Simulation summary

According to r²SCAN, for its lowest face, orthorhombic Li$_{2}$GeOS$_{2}$ (No. 36) has a γ$_{s}$ of 0.14 J m-2 and an ionization potential of the surface of 6.05 eV.

According to r²SCAN, for its lowest face, orthorhombic Sc$_{4}$TiN$_{5}$ (No. 71) has a γ$_{s}$ of 1.35 J m-2 and a workfunction ϕ of 2.56 eV.